First-principles data

rhombohedral SrLa2SnO6 (R-3) by r2SCAN+U ΔSCF, scaled to measurement (remark: in a strongly distorted host) → position of the lowest-energy 4f-5d absorption band of trivalent cerium 3.16 eV, emission energy Eem of the 5d → 4f transition of Ce³⁺ 2.10 eV
trigonal CuMnRuO6 (P-31c) by r2SCAN+U → mean atomic volume 10 Å³ per atom